compound, symmetry, method, remark, result
O₁₁Sr₄Zr₄, Pm, r²SCAN, -, energy above the hull (EAH) 57 meV atom⁻¹; crystal binding energy relative to isolated atoms 6.63 eV/atom; mass density 5.32 g/cm3
BLaS₃, Pna2₁, r²SCAN, signs depend on the cell's orientation, electronic part of the linear electro-optic coefficient r42 -2.03 pm/V; electronic part of the linear electro-optic coefficient r23 -2.00 pm/V; electronic part of the linear electro-optic coefficient r33 1.60 pm/V; electronic part of the linear electro-optic coefficient r13 0.44 pm/V; electronic part of the linear electro-optic coefficient r51 0.40 pm/V
B₆Ca₂Ni₃, Cmmm, r²SCAN, "metallic, and in good metals electrons carry most of the heat", "ratio of bulk modulus to shear modulus 1.32; longitudinal sound velocity 8.49 km/s; shear sound velocity 5.22 km/s; v_m 5.76 km/s; T_D 783 K; κ_ph,min 2.2 W/m-K"
OPYZn, P4/nmm, HSE06, -, computed E_g^dir 2.03 eV; computed band gap with SOC 2.01 eV